First-principles data

[r2SCAN+rVV10] rhombohedral CsTlPb2F6 [R3]: calculated density = 7.06 g/cm^3, energy above the convex hull of competing phases = 28 meV per atom, cohesive energy E_c = 3.97 eV/atom
[r2SCAN] cubic VMn3Rh4 [Im-3m]: calculated density = 9.38 g/cm^3, cohesive energy E_c = 4.96 eV/atom, Fermi-level density of states = 0.55 per eV per atom
[PBEsol] antiperovskite Co3SnC: calculated density = 9.38 g/cm^3, Fermi-level density of states = 0.79 per eV per atom
[r2SCAN+rVV10] tetragonal UMnSbN [P4/nmm]: calculated density = 9.40 g/cm^3, energy above the convex hull of competing phases = 44 meV per atom, cohesive energy E_c = 5.22 eV/atom, Fermi-level density of states = 0.79 per eV per atom